Compound; Symmetry; Theory; Remark; Result
K2AgSbBr6; Fm-3m; r²SCAN+rVV10; -; "unit cell volume 1348 Å³; number of atoms in the cell 40"
HgZnS2; P-4m2; HSE06+D3; -; "conventional cell volume 87.56 Å³; number of formula units Z 1"
Pt2IrGe; Fmmm; PET-OMat-S (machine-learned potential); -; "unit-cell volume 489.1 Å³; number of formula units Z 8"
Ta3WN4; P-6m2; DFT-PBEsol; -; unit cell volume (Z = 1) 83.75 Å³
Pb5SeTe4; C2/m; PET-OMat-S (machine-learned potential); -; "unit cell volume 686.9 Å³; number of formula units Z 2"
LiScSe2; Imma; DFT (LDA); -; "volume of the conventional unit cell 305.8 Å³; number of formula units Z 4"
Si8Ge7C; Pm; GFN1-xTB (tight binding); -; unit cell volume (Z = 1) 345.6 Å³
ordered Mg0.5Zn0.5O; C2/m; SevenNet-l3i5 (machine-learned potential); -; unit cell volume (32 atoms) 412.5 Å³
Mg2HgZnO4; Pmn21; DFT-HSE06; -; "unit-cell volume 209.1 Å³; number of formula units Z 2"
GaBr2I; C2/m; MACE-MPA-0+D3(BJ) (machine-learned potential); -; unit-cell volume (16 atoms) 485.1 Å³
CaYPt2; Fm-3m; HSE12s+SOC; -; "volume of the conventional unit cell 334.5 Å³; number of formula units Z 4"
BaSr2Mg3O6; C2; MACE-MPA-0 (machine-learned potential); -; "unit cell volume (24 atoms) 392.8 Å³; volume per atom 16.37 Å³"
L12 FePd3; Pm-3m; DFT-PBE; -; "unit cell volume 58.88 Å³; number of formula units Z 1; volume per atom 14.72 Å³"
LiAg3Cl2Br2; P4mm; DFT-PBE; -; "cell volume 183.6 Å³; number of atoms in the cell 8; volume per atom 22.95 Å³"
CuAu-I-type MnPd; -; OFR2; not the ground state; "cell volume (Z = 1) 29.26 Å³; volume per atom 14.63 Å³"
CsNaLaRuO6; F-43m; DFT-PBEsol; -; "cell volume 612.8 Å³; number of formula units Z 4"
PbLaAgSeTe2; Cmcm; DFT-PBEsol; -; "unit cell volume (24 atoms) 691.1 Å³; volume per atom 28.80 Å³"
ZrV2SiC4; P3m1; DFT-r2SCAN; -; "cell volume V (Z = 1) 97.50 Å³; volume per atom 12.19 Å³"
CsCuS4; P-1; r²SCAN+rVV10; -; "unit cell volume 310.8 Å³; number of atoms in the cell 12"
ordered ScTe0.5Se0.5; P-6m2; DFT (LDA); -; unit cell volume (4 atoms) 85.67 Å³
Ti3NbRu2; P4/mmm; DFT (LDA); -; "volume of the unit cell 87.86 Å³; number of atoms in the cell 6; volume per atom 14.64 Å³"
Y10FeNiTe8; P4/m; DFT-HSE06; -; unit cell volume (Z = 1) 564.4 Å³
Hf2N2S; I4/mmm; DFT (LDA); -; "conventional cell volume 192.5 Å³; number of formula units Z 2"
Hf2Zr3C2N3; I4/mmm; DFT-r2SCAN; -; "volume of the conventional unit cell 244.8 Å³; number of formula units Z 2"
chalcopyrite zinc germanium phosphide; -; DFT-r2SCAN; -; "conventional cell volume (16 atoms) 318.3 Å³; volume per atom 19.90 Å³"
Mg2SiO4 (magnesium orthosilicate); I-42d; DFT-PBEsol; -; "cell volume V 307.7 Å³; number of atoms in the cell 28"
Ge17P6Te3; R-3c; r²SCAN+rVV10; -; "cell volume V (hexagonal axes) 3342 Å³; number of atoms in the cell 156"
MoOs3; Pmmn; rev-vdW-DF2; -; "unit cell volume (Z = 2) 115.9 Å³; volume per atom 14.48 Å³"
W3Nb2; Fmmm; PET-OMAD-S (machine-learned potential); -; unit cell volume (20 atoms) 327.7 Å³
BeZn3Se2Te2; Pmm2; DFT-r2SCAN; -; unit-cell volume (8 atoms) 192.7 Å³
NbB (niobium monoboride); Pnma; DFT-r2SCAN; -; cell volume V (8 atoms) 91.52 Å³
Hf2NSe; Pmm2; vdW-DF2; -; unit cell volume (Z = 1) 69.56 Å³